compound, space group, theory, remark, density of states N(E) averaged over approximately EF ± 0.4 eV [states/eV per atom]
TcPdO4, P21/c, SOGGA11, "doubtful: a missing or small moment may come from starting with too little spin, or none", 0.541